First-principles data

1. Rb2Na2HfTe4 (C222): MS0 cell volume per atom 43 A^3/atom
2. BaCaReN3 (P6_3/mmc): r2SCAN shifted to the HSE06 gap n∞ 2.26, optical dielectric constant 5.11, index of refraction at 589 nm 2.35, Δn (long-wavelength limit) 0.095, Δn(589 nm) 0.089, Abbe number Vd 19